Sc4TiN5 (space group I4/mmm), (101) surface, ending in half a plane of Sc over N, Sc, N, Sc, N and Ti and, on the other side, ending in half a plane of Sc over N, Sc, N and Ti by DFT-r2SCAN → average surface energy 2.96 J m⁻², mean direction-averaged surface stress (tensile positive) -0.2 N/m
Hf1 P1 Ta2(001) surface (space group Cmcm, orthorhombic), HfP termination above Ta and, on the other side, Ta termination above Ta by DFT-r2SCAN → average surface energy 2.66 J m⁻², mean direction-averaged surface stress (tensile positive) 2.8 N/m
BaRhIn3 (space group Cmmm), (001) surface, ending in Ba2Rh2In over 5 In and, on the other side, ending in 5 In over Ba2Rh2In by DFT-r2SCAN → average surface energy 0.97 J m⁻², mean direction-averaged surface stress (tensile positive) 1.2 N/m
Cr5 S8(001) surface (space group C2/m, monoclinic), 2 S termination above 3 Cr and, on the other side, 2 S termination above 2 Cr by DFT-r2SCAN → average surface energy 0.85 J m⁻², mean direction-averaged surface stress (tensile positive) 0.0 N/m
Cu2 Li1 P2 Yb1(01-11) surface (space group P-3m1, trigonal), Li termination above Cu and, on the other side, Cu termination above P by DFT-r2SCAN → average surface energy 0.93 J m⁻², mean direction-averaged surface stress (tensile positive) 1.1 N/m
Pd2 Pr1 Si2(101) surface (space group I4/mmm, tetragonal), Pd termination above Si and, on the other side, Pr termination above Pd by DFT-r2SCAN → average surface energy 1.58 J m⁻², mean direction-averaged surface stress (tensile positive) 1.1 N/m
Zr2TiPd4As4 (space group Pm), (001) surface, ending in half a plane of As over Zr and, on the other side, ending in half a plane of As over Pd, Pd, As and Ti by DFT-r2SCAN → average surface energy 1.38 J m⁻², mean direction-averaged surface stress (tensile positive) 0.6 N/m
Yb2Ge (space group Pnma), (100) surface, ending in Yb over Yb and, on the other side, ending in Yb over 2 Ge by DFT-r2SCAN → average surface energy 0.97 J m⁻², mean direction-averaged surface stress (tensile positive) 1.3 N/m
Ca1 O6 V4(001) surface (space group Cmcm, orthorhombic), O termination above V and, on the other side, CaO termination above O by DFT-r2SCAN → average surface energy 1.62 J m⁻², mean direction-averaged surface stress (tensile positive) -0.9 N/m
Ba2 Ge4 Ir1 Rh3(001) surface (space group P-4m2, tetragonal), half a plane of Ba termination above Ge and RhIr and, on the other side, half a plane of Ba termination above Ge and 2 Rh by DFT-r2SCAN → average surface energy 0.77 J m⁻², mean direction-averaged surface stress (tensile positive) 0.8 N/m
GaAlTeO6 (space group P42nm), (101) surface, ending in O over Al and, on the other side, ending in O over Ga, O, O and Te by DFT-r2SCAN → average surface energy 1.36 J m⁻², mean direction-averaged surface stress (tensile positive) -0.7 N/m
Al1 Ir3 Y2(0001) surface (space group R-3m, rhombohedral), Al termination above Y and, on the other side, Y termination above 3 Ir by DFT-r2SCAN → average surface energy 1.96 J m⁻², mean direction-averaged surface stress (tensile positive) 4.2 N/m
NiGe (space group P63/mmc), (0001) surface, ending in Ni over Ge and, on the other side, ending in Ge over Ni by DFT-r2SCAN → average surface energy 2.11 J m⁻², mean direction-averaged surface stress (tensile positive) 0.1 N/m
NbMnP (space group Pnma), (100) surface, ending in Nb over Nb and, on the other side, ending in Mn over P by DFT-r2SCAN → average surface energy 2.26 J m⁻², mean direction-averaged surface stress (tensile positive) 1.3 N/m
As3 Mo2(20-1) surface (space group C2/m, monoclinic), As termination above As and Mo and, on the other side, As termination above Mo and Mo by DFT-r2SCAN → average surface energy 1.44 J m⁻², mean direction-averaged surface stress (tensile positive) 1.5 N/m
Ge2 Ir3 La1(11-21) surface (space group P6/mmm, hexagonal), Ir termination above LaIr2Ge2 and, on the other side, LaIr2Ge2 termination above Ir by DFT-r2SCAN → average surface energy 1.44 J m⁻², mean direction-averaged surface stress (tensile positive) 2.5 N/m